Simulation summary

When S-site P in Sc₂S₃ (C2/m, monoclinic) (on the 8j site with fractional coordinates 0.25, 0.34, 0.76) is calculated with DD-RSH-CAM, the (0/-1) CTL above the VBM is 1.05 eV and the (0/-1) CTL below the CBM is 1.24 eV.
We ran r2SCAN on CaCeN2 (I41/amd) and found that its average partial charge on calcium by Bader partitioning is 1.46 e, its average partial charge on cerium by Bader partitioning is 1.97 e and its average partial charge on nitrogen by Bader partitioning is -1.72 e.
When ScAgS₂ (P3m1, trigonal) is calculated with HSE06, the E_f is -1.43 eV per atom.
When Cu2TiSn (P4/mmm) is calculated with r2SCAN (remark: metallic, and in good metals electrons carry most of the heat), the bulk/shear modulus ratio is 2.14, the longitudinal wave velocity is 5.03 km/s, the S-wave velocity V_S is 2.70 km/s, the mean sound velocity v_m is 3.01 km/s, the Debye temperature θ_D is 361 K and the κ_min is 0.94 W m-1 K-1.